With PET-MAD-S 1.6 (machine-learned potential), we obtain for 2H-InAs a volume of the unit cell (Z = 2) of 113.7 Å³.
Calculations on Cr$_{5}$B$_{3}$ in No. 140 with PBEsol yield a unit cell volume of 285.4 Å³ and a number of formula units Z of 4.
Calculations on AlBNAs in No. 156 with PBEsol yield a conventional cell volume (Z = 1) of 49.50 Å³ and a volume per atom of 12.37 Å³.
With PBE, we obtain for α-PbO2-type GeO$_{2}$ in No. 60 a volume of the conventional unit cell (Z = 4) of 114.6 Å³ and a volume per atom of 9.546 Å³.
Calculations on Zn2Rh4HfMg in P4/mmm with PBEsol yield a conventional cell volume (8 atoms) of 115.4 Å³.
With HSE06+D3, we obtain for ZrSe$_{2}$Br$_{2}$ in No. 2 a unit cell volume (10 atoms) of 286.3 Å³ and a volume per atom of 28.63 Å³.
With rev-vdW-DF2, we obtain for Mo2STe3 in Pmc21 a cell volume V of 284.8 Å³, a number of formula units Z of 2 and a volume per atom of 23.73 Å³.
Calculations on Na$_{2}$Hf$_{2}$Al$_{6}$C$_{7}$ in No. 164 with r²SCAN yield a cell volume (17 atoms) of 228.6 Å³.
Calculations on Ba$_{3}$ZrTi$_{2}$O$_{9}$ in No. 25 with PBE yield a cell volume V of 209.6 Å³ and a number of formula units Z of 1.
Calculations on La3Ga2Al9 in Immm with r²SCAN yield a cell volume (Z = 2) of 587.4 Å³.
Calculations on TlCd$_{4}$O$_{5}$ in No. 87 with PBEsol yield a unit cell volume of 269.2 Å³, a number of atoms in the cell of 20 and a volume per atom of 13.46 Å³.
Calculations on hexagonal LaH$_{3}$O$_{3}$ with MACE-MPA-0 (machine-learned potential) yield a unit-cell volume of 145.5 Å³, a number of formula units Z of 2 and a volume per atom of 10.39 Å³.
With r²SCAN, we obtain for La$_{10}$Ga$_{3}$Ge$_{3}$ in No. 189 a volume of the conventional unit cell of 499.8 Å³ and a number of atoms in the cell of 16.
Calculations on ZnSnSi$_{2}$O$_{7}$ in No. 5 with MACE-MPA-0 (machine-learned potential) yield a conventional cell volume of 257.9 Å³ and a number of formula units Z of 2.
With r²SCAN, we obtain for CaRh2O6 in P-31m (remark: doubtful) a unit-cell volume (9 atoms) of 113.6 Å³.
Calculations on Cs3RbK2BiAs in P3m1 with MACE-MPA-0 (machine-learned potential) yield a unit-cell volume of 392.0 Å³ and a number of formula units Z of 1.